## PtOF2 (P21/m, #11)
r2SCAN+D4 results
density ρ: 8.21 g cm⁻³

## NV⁻ in diamond at (−0.25, −0.25, 0)% strain
ΔSCF r2SCAN with Berry-phase dipoles results
z component of the Stark dipole: 2.24 D